Calculated properties

Crystal  Space group  Case  Theory  Remark  Result
Rb2CuTaSe4  Fddd  -  r²SCAN+rVV10  -  elastic shear modulus 9.5 GPa; Young's modulus (Y) 24.8 GPa; Poisson coefficient 0.31; volumetric mass density 5.02 g/cm^3; bulk modulus under hydrostatic loading 19.8 GPa; universal elastic anisotropy (A_U) 2.9
Li5NCl2  Immm  -  PBEsol  -  heat of formation -1.2 eV/atom
Pd5Au2Cu  I4/mmm  -  SevenNet-0 (machine-learned potential)  -  Hill shear modulus 38.23 GPa; E_VRH 106.4 GPa; elastic stiffness c11 217.9 GPa; elastic stiffness c12 114.4 GPa; elastic stiffness c13 153.7 GPa; elastic stiffness c33 193.9 GPa
NiIr2O5  Cmcm  -  r²SCAN+U  the magnetic order is undecided  magnetic moment per atom 0.0 Bohr magnetons per atom
Ga2AlAs3  I-4m2  -  GFN1-xTB (tight binding)  -  lowest optical phonon frequency at Γ (imaginary shown as negative) 58.66 cm⁻¹
PbS(100) grown on KHoS2(10-14)  -  -  r²SCAN+rVV10 with HSE06 band edges  4f levels left out  band offset VBM(PbS) − VBM(KHoS2) 1.38 eV; band offset CBM(PbS) − CBM(KHoS2) -1.36 eV
TlPb6BiNiSi6O21  R32  -  r²SCAN  the magnetic order is undecided  maximum local magnetic moment 1.71 μB; μ_0M 0.00 T; energy of the lowest non-ferromagnetic order relative to the ferromagnetic state 0.0 meV per magnetic atom
Hf4GeN2  Cmcm  -  r²SCAN  -  n(N 2p) per atom summed over filled states 4.1; DOS-weighted average of E − E_F over occupied N 2p states -5.57 eV
Ba8NiPdAu2  P2/m  (001) face, terminated by 2 Ba over NiPd  r²SCAN  -  WF 2.2 eV
YPd2Zn2  P21/m  -  r²SCAN  -  unscreened Drude plasma energy 4.68 eV; minimum unscreened plasma energy over polarizations 3.86 eV; lowest plasmon energy ħω_pl 10.75 eV; LSPR quality factor −ε′/ε″ (λ = 633 nm) 0.71; percentage of solar radiation absorbed by an opaque slab 36 %; fraction of daylight transmitted by a 10-nm-thick film 43 %
BaCaMgBi2  Cmc21  -  HSE06+SOC  -  c-axis electrical conductivity per relaxation time σ/τ of the undoped material at room temperature 0.15 ×10¹⁸ per Ω m s; c-axis electrical conductivity per relaxation time σ/τ of the undoped material at 600 K 0.94 ×10¹⁸ per Ω m s; c-axis electrical conductivity per relaxation time σ/τ of the undoped material at 900 K 2.1 ×10¹⁸ per Ω m s
Cd2P3I  C2/c  -  r²SCAN  -  powder SHG coefficient 0.00 pm/V; largest second-harmonic generation d coefficient for all-parallel polarisations 0.00 pm/V